Computed values

Calculations on Li2O [Fm-3m] with SevenNet-l3i5+D3(BJ) (machine-learned potential) yield a unit-cell volume of 94.11 Å³, a number of atoms in the cell of 12 and a volume per atom of 7.843 Å³.

With PET-OMAD-S (machine-learned potential), we obtain for AlB2-type NbB2 [P6/mmm] a conventional cell volume of 27.33 Å³ and a number of atoms in the cell of 3.

With GFN1-xTB (tight binding), we obtain for NbMo3Se8 [P-6m2] (remark: doubtful: it relaxed to a cell whose proportions differ from the given one's by over 8%) a unit-cell volume (Z = 1) of 232.7 Å³.

Calculations on cubic NaI [Fm-3m, #225] with PBE+D3(BJ) yield a unit cell volume (8 atoms) of 258.0 Å³.

With MACE-MPA-0 (machine-learned potential), we obtain for orthorhombic CoNiAl2 [Pmn21, #31] a unit cell volume (8 atoms) of 96.09 Å³ and a volume per atom of 12.01 Å³.

With hybrid DFT (HSE06), we obtain for YCu3O3 [Pnna] a unit cell volume (Z = 8) of 765.0 Å³.

Calculations on orthorhombic Lu3InSe6 [Fdd2, #43] with r2SCAN+rVV10 yield a volume of the conventional unit cell (Z = 8) of 2118 Å³.

With DFT (r2SCAN), we obtain for orthorhombic CoNiIn3 [C222, #21] a unit cell volume of 1078 Å³, a number of formula units Z of 12 and a volume per atom of 17.96 Å³.

Calculations on orthorhombic YAg7Zn5 [Imm2, #44] with DFT (r2SCAN) yield a unit-cell volume (Z = 2) of 439.1 Å³.

Calculations on ZrTiS4 [P-4m2] with DFT (PBE) yield a unit-cell volume of 117.6 Å³ and a number of atoms in the cell of 6.

With PET-OMat-S (machine-learned potential), we obtain for PbFCl-type BaFI a cell volume V of 183.4 Å³ and a number of atoms in the cell of 6.

Calculations on K5RbAu4BrCl [Imm2] with PBEsol+D3 yield a unit cell volume of 647.4 Å³ and a number of formula units Z of 2.

Calculations on monoclinic Zr5S2 [C2/c, #15] with DFT (r2SCAN) yield a unit-cell volume (Z = 4) of 550.5 Å³ and a volume per atom of 19.66 Å³.

Calculations on trigonal Li2ZnSi3 [P3m1, #156] with DFT (PBE) yield a unit cell volume (Z = 1) of 94.39 Å³.

With DFT (PBEsol), we obtain for trigonal Mg2Zn4SeTe5 [P3m1, #156] a unit cell volume (12 atoms) of 343.5 Å³.

Calculations on orthorhombic K3Nb5O10 [Amm2, #38] with DFT (PBEsol) yield a unit cell volume (Z = 2) of 498.2 Å³ and a volume per atom of 13.84 Å³.